Calculated properties

GGA-PBEsol gives Rb2ZrCl2I4 (C2/m) (+1.5% biaxial strain in the (001) plane) a volume of 37.5 Å³ per atom.

r²SCAN+U predicts that a random solid solution of VAlO3 (C2/c) has a mean sizes of spin moments in atomic spheres (V) of 1.47 μB.

rVV10 predicts that orthorhombic VInO4 has a formation energy of -2.20 eV per atom.

r²SCAN gives orthorhombic Ti4ScN6 (Cmcm) a volume of 10.1 Å³ per atom.

r²SCAN gives monoclinic Mg7Ce4Ge6 (C2/m) an energy above hull of 0.0 meV/atom, a cohesive energy of 3.63 eV/atom and a density of 4.89 g/cm³.

r²SCAN+rVV10 predicts that Na2In2GeSe6 (Cc) has an elastic constant (C46) of 0.4 GPa.

r²SCAN+U+rVV10 gives triclinic Fe2CoKBr8 (P1) a magnetisation of 0.19 T.

GGA-PBEsol predicts that D022 TaAl3 (I4/mmm) has a density of states within about 0.4 eV of the Fermi level of 0.191 states/eV per atom.